DFT results

r2SCAN run on As4Cs2Ga2Ge (Ibam, #72) finished: net moment = 0.00 μB/formula unit
PBE+D3(BJ) run on S2Se2VW (P3m1, #156) (remark: another spin order may be lower) finished: total spin moment per formula unit = 0.80 μB
r2SCAN run on MgO6Pb2W (Pa-3, #205) finished: total magnetic moment = 0.00 μB per formula unit
r2SCAN run on KMnO4 (Pnma, #62) finished: magnetic moment per formula unit = 0.00 μB